Compound & Space group & Method & Remark & Result \\
\hline
LiSrGa & P-6m2 & DFT-PBE & - & unit-cell volume (Z = 1) 82.53 Å³; volume per atom 27.51 Å³ \\
ordered VCoSi0.5Ge0.5 & P-4m2 & DFT-PBEsol & - & volume of the conventional unit cell (6 atoms) 78.90 Å³; volume per atom 13.15 Å³ \\
Cu3CaSiGe3O12 & R-3 & r2SCAN+rVV10 & - & cell volume (hexagonal axes, Z = 3) 544.3 Å³ \\
V2Ru5Ir & Amm2 & DFT-PBEsol & - & unit cell volume 212.8 Å³; number of atoms in the cell 16; volume per atom 13.30 Å³ \\
cubic perovskite STO & - & DFT-PBE & - & unit cell volume (5 atoms) 61.08 Å³ \\
V4C3 & R-3m & r2SCAN+SOC & - & unit cell volume (hexagonal axes) 204.0 Å³; number of atoms in the cell 21; volume per atom 9.714 Å³ \\
Sb & Im-3m & DFT-r2SCAN & - & unit cell volume (2 atoms) 53.72 Å³ \\
Ti2TaGe6 & C222 & DFT-r2SCAN & - & volume of the conventional unit cell 284.8 Å³; number of atoms in the cell 18 \\
YSi2NbO8 & I-4m2 & PET-OMat-S (machine-learned potential) & - & unit-cell volume (24 atoms) 273.5 Å³; volume per atom 11.40 Å³ \\
MnPt2Si & I4/mmm & DFT-r2SCAN & - & cell volume V (8 atoms) 114.6 Å³ \\
1T-palladium diselenide & - & rVV10 & - & unit cell volume 63.39 Å³; number of atoms in the cell 3; volume per atom 21.13 Å³ \\
tin sesquioxide & P2_1/c & DFT-HSE06 & - & conventional cell volume (Z = 4) 307.0 Å³; volume per atom 15.35 Å³ \\
cobalt aluminide & P2_13 & DFT-PBEsol & - & unit-cell volume (Z = 4) 93.89 Å³; volume per atom 11.74 Å³ \\
WNi3 & P4/mmm & GAM & - & volume of the unit cell 48.67 Å³; number of formula units Z 1 \\
VTb3 & P4/mmm & DFT-r2SCAN & - & conventional cell volume 110.8 Å³; number of atoms in the cell 4 \\
silicon & Pm-3m & DFT-PBEsol & - & cell volume 15.83 Å³; number of atoms in the cell 1; volume per atom 15.83 Å³ \\
BiMgLi2 & Fm-3m & DFT-r2SCAN & - & cell volume V (Z = 4) 333.3 Å³ \\
Nb8Cu2O21 & C2/m & r2SCAN+rVV10 & - & cell volume (62 atoms) 677.7 Å³ \\
CrVP8 & C2 & AM05 & - & volume of the conventional unit cell (20 atoms) 298.7 Å³ \\
PdPbCl4 & I-4m2 & r2SCAN+rVV10 & - & volume of the conventional unit cell (12 atoms) 330.4 Å³ \\
GaAlB2Sb3As & Pm & DFT-r2SCAN & - & volume of the conventional unit cell (Z = 1) 175.7 Å³ \\
Ba7Bi3 & I4/mmm & r2SCAN+rVV10 & - & cell volume V 878.6 Å³; number of atoms in the cell 20; volume per atom 43.93 Å³ \\
LuTlNa2O4 & P2/m & DFT-r2SCAN & - & cell volume V 106.2 Å³; number of formula units Z 1 \\
V2ON & P4/mmm & PBEsol+U & - & unit cell volume (4 atoms) 34.97 Å³ \\
strontium chromium rhenium oxide & Fm-3m & DFT-PBE & doubtful & conventional cell volume (Z = 4) 484.6 Å³ \\
MnY2BaHPO2F2 & P6_3mc & DFT-r2SCAN & - & unit cell volume 324.2 Å³; number of atoms in the cell 20 \\
RbLiZnO2 & C2/m & r2SCAN+D4 & - & conventional cell volume (Z = 4) 270.2 Å³; volume per atom 13.51 Å³ \\
AgCo6Y12 & Im-3 & DFT-r2SCAN & - & volume of the conventional unit cell 913.5 Å³; number of formula units Z 2 \\
NdRh2P2 & P4/nmm & DFT-PBEsol & - & volume of the unit cell 159.4 Å³; number of atoms in the cell 10; volume per atom 15.94 Å³ \\
Rh2Hf3C2 & I4/mmm & DFT-r2SCAN & - & unit cell volume (Z = 2) 198.1 Å³ \\
C4H12Br4CuN2 & C2/c & r2SCAN+D4 & - & conventional cell volume 1118 Å³; number of atoms in the cell 92 \\
AlCu2Eu & C2/m & DFT-r2SCAN & - & unit cell volume 158.8 Å³; number of formula units Z 2 \\